According to r2SCAN, orthorhombic LuOBr (space group Pmmn) has a conventional cell volume of 140.4 Å³, a number of atoms in the cell of 6 and a volume per atom of 23.40 Å³.
At the PBE level, orthorhombic Ba2TiSnO6 (space group Pmm2) shows a unit cell volume of 140.0 Å³ and a number of formula units Z of 1.